According to PBE+D3(BJ), MgSnN2 [P3m1, #156] has a unit cell volume (Z = 1) of 57.85 Å³ and a volume per atom of 14.46 Å³.

At the PET-OMat-S (machine-learned potential) level, Hf3ZrN4 [C2/c] shows a unit cell volume (32 atoms) of 376.8 Å³ and a volume per atom of 11.78 Å³.

At the AM05 level, TaNbC [P3m1] shows a conventional cell volume of 41.12 Å³ and a number of formula units Z of 1.

At the r²SCAN-L level, AuSe [C2/m, #12] shows a unit cell volume of 204.9 Å³, a number of formula units Z of 4 and a volume per atom of 25.61 Å³.

According to PET-OMat-S (machine-learned potential), hexagonal diamond Si [P63/mmc] has a conventional cell volume (4 atoms) of 81.68 Å³.

According to r²SCAN+U, KMnI3 [Pnma] has a cell volume of 734.2 Å³ and a number of formula units Z of 4.

According to DFT-PBEsol, RbLuAgTe4 [P4/nmm, #129] has a cell volume V (Z = 2) of 418.7 Å³ and a volume per atom of 29.91 Å³.

At the r²SCAN+rVV10 level, HfFe3Ag2As4 [Pm, #6] shows a unit cell volume (80 atoms) of 1334 Å³.

According to r²SCAN+U, MgMnCl4 [P2/m, #10] has a unit cell volume of 142.6 Å³ and a number of atoms in the cell of 6.

According to vdW-DF3-opt1, Ba2Cd3AgGe4 [C222, #21] has a unit cell volume (Z = 2) of 476.8 Å³ and a volume per atom of 23.84 Å³.

At the DFT (r2SCAN) level, NiAuSn6 [R-3, #148] shows a cell volume (hexagonal axes, Z = 3) of 575.6 Å³ and a volume per atom of 23.98 Å³.

According to DFT-PBE, Zr2CoSi2 [C2/m, #12] has a cell volume of 321.2 Å³ and a number of formula units Z of 4.

According to hybrid DFT (HSE06), Ti3MoGa2 [Cmmm, #65] has a unit-cell volume (Z = 2) of 186.2 Å³ and a volume per atom of 15.52 Å³.

According to PET-MAD-S 1.6 (machine-learned potential), CuWS4 [P2/c, #13] has a unit cell volume (Z = 2) of 216.6 Å³ and a volume per atom of 18.05 Å³.

According to r²SCAN+rVV10, NaPb2ScCl8 [P2/m, #10] has a cell volume (12 atoms) of 336.0 Å³ and a volume per atom of 28.00 Å³.

At the mBEEF level, CsPd2H [Fd-3m, #227] shows a volume of the conventional unit cell (Z = 8) of 613.3 Å³ and a volume per atom of 19.17 Å³.

At the PET-OMat-S (machine-learned potential) level, In2GaPAs2 [Cm] shows a volume of the unit cell of 318.2 Å³ and a number of formula units Z of 2.

At the DFT (r2SCAN) level, AgCuHgSiSe4 [I-4, #82] shows a unit cell volume of 385.0 Å³, a number of formula units Z of 2 and a volume per atom of 24.06 Å³.

According to PET-OMat-S (machine-learned potential), CsKLiLaCl6 [I-4m2, #119] has a unit cell volume (Z = 2) of 621.0 Å³.

According to SevenNet-0 (machine-learned potential), In2VCS [P-6m2, #187] has a unit cell volume of 95.15 Å³ and a number of formula units Z of 1.

At the DFT (r2SCAN) level, KBaBiHfO6 [F-43m, #216] shows a unit cell volume (Z = 4) of 578.8 Å³.

According to DFT-PBE, W has a cell volume (2 atoms) of 32.30 Å³.

According to PBE+U, Na3Li2CoO4 [Pmn21] has a unit cell volume of 239.2 Å³, a number of atoms in the cell of 20 and a volume per atom of 11.96 Å³.

At the DFT-PBEsol level, MnAg3 [P4/nmm, #129] shows a cell volume V (8 atoms) of 126.1 Å³.

According to PET-MAD-S 1.6 (machine-learned potential), Sc2GeSe [R-3m, #166] has a unit cell volume (hexagonal axes) of 250.4 Å³ and a number of formula units Z of 3.

At the DFT (r2SCAN) level, Al3GaSb2As2 [Cmm2, #35] shows a unit cell volume of 416.0 Å³ and a number of formula units Z of 2.

At the MS2 level, TiO2 [P6222] shows a cell volume V of 181.4 Å³, a number of atoms in the cell of 9 and a volume per atom of 20.16 Å³.

At the vdW-DF level, In3PAsSb [Cm, #8] shows a unit cell volume of 781.3 Å³ and a number of atoms in the cell of 24.

According to DFT-PBEsol, SrHg [R-3m, #166] has a conventional cell volume (hexagonal axes, Z = 3) of 180.9 Å³ and a volume per atom of 30.15 Å³.

At the r²SCANh level, EuGa2Se4 [Fddd, #70] shows a unit cell volume of 5956 Å³ and a number of atoms in the cell of 224.

According to PW91, rock-salt AlN has a volume of the unit cell of 67.35 Å³ and a number of formula units Z of 4.

At the DFT-PBEsol level, InB3P4 [P-43m, #215] shows a unit-cell volume of 116.8 Å³ and a number of atoms in the cell of 8.